Calculated properties

Crystal & Symmetry & System & Method & Remark & Result \\
\hline
RhPt₆Cu & P4/mmm, tetragonal & - & r2SCAN & - & ε″ (interband, 0.5 eV) 119; ε″ (interband, 0.75 eV) 100; ε″ (interband, 1 eV) 94; ε″ (interband, 1.25 eV) 55; ε″ (interband, 1.5 eV) 36; ε″ (interband, 2 eV) 25 \\
B₂GaAl₂N₅ & I4̄m2, tetragonal & - & PBEsol & - & Debye temperature ΘD from the average sound velocity 999.2 K \\
SrCaPt6Ga4 & P6/mmm & - & PET-MAD-S 1.6 (machine-learned potential) & - & cell volume per atom 18 A^3/atom \\
Te₂Se & R3m, rhombohedral & holes & r²SCAN+SOC & The undoped crystal's own electrons and holes change the coefficient by 10 μV/K or more up to 10¹⁹ per cm³ at 600 K and up to 10²⁰ at 900 K, and the second set's often at heavier doping and lower temperature too. Those values, of which some even have their sign reversed, hang on the gap, and on giving electrons and holes the same relaxation time. r2SCAN usually makes a gap too narrow. HSE06 gives these bands a gap of 0.41 eV & maximum power factor per unit relaxation time (PF/τ) at 300 K 56 ×10¹⁰ W/(m K² s); maximum power factor per unit relaxation time (PF/τ) at 600 K 120 ×10¹⁰ W/(m K² s); maximum power factor per unit relaxation time (PF/τ) at 900 K 160 ×10¹⁰ W/(m K² s) \\